Within PET-OMAD-S+D3(BJ) (machine-learned potential), LiCuInAlTeS3 in P1 is found to have a volume of the conventional unit cell of 169.3 Å³, a number of formula units Z of 1 and a volume per atom of 21.16 Å³.
ordered AlAs<sub>0.2</sub>Sb<sub>0.8</sub> in R3m was studied in MACE-MPA-0 (machine-learned potential), where its cell volume (hexagonal axes, 30 atoms) equals 855.6 Å³ and its volume per atom equals 28.52 Å³.
Within PET-MAD-S 1.6 (machine-learned potential), CdSrSbBr in C2/m is found to have a conventional cell volume of 523.1 Å³ and a number of formula units Z of 4.
Within DFT-PBEsol, corundum-type Ti2O3 in R-3c is found to have a cell volume (hexagonal axes) of 306.0 Å³ and a number of atoms in the cell of 30.
Within HISS, Mo<sub>4</sub>SiGe in I422 is found to have a cell volume of 173.8 Å³ and a number of formula units Z of 2.
Within PBEsol+D3, Sr<sub>3</sub>Se<sub>2</sub>Te in P-3m1 is found to have a cell volume of 186.9 Å³ and a number of formula units Z of 1.
Ti<sub>5</sub>Cr<sub>4</sub>GeO<sub>18</sub> in P1 was studied in r²SCAN+U, where its cell volume (28 atoms) equals 285.3 Å³ and its volume per atom equals 10.19 Å³.
Al<sub>2</sub>Ti in Cmmm was studied in EAM (force field), where its unit-cell volume equals 205.5 Å³, its number of formula units Z equals 4 and its volume per atom equals 17.12 Å³.
Within DFT-HSE06, Zr3TaW8 in P3m1 is found to have a unit cell volume (12 atoms) of 217.5 Å³.
Within DFT-PBEsol, ZnCeLaCa in I4/mmm is found to have a unit cell volume of 482.7 Å³ and a number of formula units Z of 4.
Within DFT (LDA), CsI2 in C2/m is found to have a volume of the unit cell (Z = 4) of 580.0 Å³.
SrB<sub>6</sub>O<sub>10</sub> in P2<sub>1</sub> was studied in DFT-r2SCAN, where its cell volume V (34 atoms) equals 275.4 Å³ and its volume per atom equals 8.100 Å³.
Within DFT-PBEsol, Pb4Se3S in Cm (remark: doubtful) is found to have a cell volume V of 570.0 Å³ and a number of formula units Z of 2.
Within DFT-r2SCAN, Sn<sub>2</sub>MgO<sub>5</sub> in Cmcm is found to have a conventional cell volume (Z = 4) of 415.4 Å³.
Within DFT-r2SCAN, AgPd<sub>2</sub>As in P4/mmm is found to have a volume of the unit cell of 63.96 Å³ and a number of formula units Z of 1.
Li8O2BrCl3 in Amm2 was studied in PBEsol+D3, where its cell volume V equals 370.7 Å³, its number of formula units Z equals 2 and its volume per atom equals 13.24 Å³.